Calculated properties

| Crystal | Space group | System | Method | Remark | Result |
|---|---|---|---|---|---|
| vanadium carbide (110) with a molybdenum(110) overlayer | - | - | r2SCAN+rVV10 | - | metal–substrate distance 1.59 angstrom |
| antiperovskite AlCSc3 | - | - | r2SCAN + SOC | The undoped crystal's own electrons and holes change the coefficient by 10 μV/K or more up to 10²⁰ per cm³ at 300 K, up to 10²¹ at 600 K and up to 10²¹ at 900 K, and the second set's often at heavier doping and lower temperature too. Those values, of which some even have their sign reversed, hang on the overlap, and on giving electrons and holes the same relaxation time. r2SCAN can close a real gap. HSE06 gives these bands no gap | intrinsic electrical conductivity divided by the relaxation time at room temperature 16 ×10¹⁸ per Ω m s; intrinsic electrical conductivity divided by the relaxation time at 600 K 19 ×10¹⁸ per Ω m s; intrinsic electrical conductivity divided by the relaxation time at 900 K 24 ×10¹⁸ per Ω m s |
| stibnite-type bismuth trisulfide | - | under uniaxial strain of -2.4% in the [001] direction, other dimensions fixed | rVV10 | - | lowest zone-center optical phonon frequency (negative if imaginary) 18.86 cm-1 |
| rhombohedral InLaS2 | R-3m, no. 166 | (0001) in-plane biaxial strain of +1.5% | HSE06 | - | lattice parameter a 4.309 angstrom; c 22.04 angstrom; ρ_calc 4.469 g cm⁻³; mean nearest-neighbor separation 3.006 angstrom; minimum first-shell distance around S 2.910 angstrom; maximum first-shell bond length around sulfur 3.297 angstrom |
| tetragonal In3Pt12Ta | P4/mmm, no. 123 | - | r²SCAN | - | net magnetization 0.00 μ_B/atom |
| tetragonal In3NiPt12 | P4/mmm, no. 123 | - | r²SCAN | - | nickel electric field gradient (V_zz) -2.12 ×10²¹ V/m²; size of the Ni NMR quadrupolar coupling C_Q 8.29 MHz; highest NQR transition frequency for Ni 4.56 MHz |
| tetragonal AuCo2Hf2 | P4/mbm, no. 127 | - | PET-OMat-S (machine-learned potential) | - | G_H 52.05 GPa; E_VRH 140.8 GPa; elastic constant C11 219.3 GPa; elastic constant C12 124.1 GPa; elastic constant C13 137.5 GPa; elastic constant C33 192.8 GPa |
| tetragonal YNbO4 | I41/a | Nb 3d core level, reference: niobium, in space group 229 | r²SCAN | - | binding energy relative to the valence band maximum 204.44 eV; ΔBE 2.14 eV; initial-state term of the binding energy shift ΔE_B 0.15 eV; screening contribution to ΔE_B 1.99 eV |